DFT results

We ran r2SCAN on Ti3Pd5 intermetallic (Ibam) and found that its unscreened free-electron (Drude) plasma energy is 2.59 eV, its smallest principal value of unscreened ħω_p is 2.31 eV, its lowest-energy plasmon is 10.58 eV, its solar-weighted absorptance of an optically thick sample is 46 %, its T_lum (film thickness 10 nm) is 19 % and its hyperbolic bandwidth is 0.00 eV.

We ran r2SCAN on ZrGeTe (P4/nmm) and found that its unscreened free-electron (Drude) plasma energy is 3.44 eV, its smallest principal value of unscreened ħω_p is 1.19 eV, its lowest-energy plasmon is 17.58 eV, its solar-weighted absorptance of an optically thick sample is 57 %, its T_lum (film thickness 10 nm) is 33 % and its hyperbolic bandwidth is 0.34 eV.

When Y2MgRh3Ge4 (P-4m2) is calculated with r2SCAN, the unscreened free-electron (Drude) plasma energy is 4.37 eV, the smallest principal value of unscreened ħω_p is 2.75 eV, the lowest-energy plasmon is 16.26 eV, the localised surface plasmon Q factor (−ε1/ε2) for 633 nm light is 0.39, the solar-weighted absorptance of an optically thick sample is 41 % and the T_lum (film thickness 10 nm) is 41 %.

When Sr2Mg2Pd (C2/c) is calculated with r2SCAN, the unscreened free-electron (Drude) plasma energy is 3.17 eV, the smallest principal value of unscreened ħω_p is 2.48 eV, the lowest-energy plasmon is 8.26 eV, the localised surface plasmon Q factor (−ε1/ε2) for 633 nm light is 1.1, the solar-weighted absorptance of an optically thick sample is 32 % and the T_lum (film thickness 10 nm) is 47 %.

When the lutetium iron boride LuFe4B (P6/mmm) is calculated with r2SCAN, the unscreened free-electron (Drude) plasma energy is 3.49 eV, the smallest principal value of unscreened ħω_p is 2.82 eV, the lowest-energy plasmon is 16.36 eV, the localised surface plasmon Q factor (−ε1/ε2) for 633 nm light is 0.12, the solar-weighted absorptance of an optically thick sample is 40 % and the T_lum (film thickness 10 nm) is 22 %.

We ran r2SCAN on the gold aluminum germanide Au8AlGe2 (Immm) and found that its unscreened free-electron (Drude) plasma energy is 5.09 eV, its smallest principal value of unscreened ħω_p is 4.18 eV, its localised surface plasmon Q factor (−ε1/ε2) for 633 nm light is 0.61, its solar-weighted absorptance of an optically thick sample is 27 %, its T_lum (film thickness 10 nm) is 20 % and its hyperbolic bandwidth is 0.00 eV.

We ran r2SCAN on YPd6Zn5 (Cmmm) and found that its unscreened free-electron (Drude) plasma energy is 4.82 eV, its smallest principal value of unscreened ħω_p is 4.05 eV, its lowest-energy plasmon is 11.45 eV, its localised surface plasmon Q factor (−ε1/ε2) for 633 nm light is 0.43, its solar-weighted absorptance of an optically thick sample is 38 % and its T_lum (film thickness 10 nm) is 32 %.

When Fe5Co3 intermetallic (R-3m) is calculated with r2SCAN, the unscreened free-electron (Drude) plasma energy is 6.19 eV, the smallest principal value of unscreened ħω_p is 6.12 eV, the lowest-energy plasmon is 6.97 eV, the localised surface plasmon Q factor (−ε1/ε2) for 633 nm light is 0.03, the solar-weighted absorptance of an optically thick sample is 38 % and the T_lum (film thickness 10 nm) is 22 %.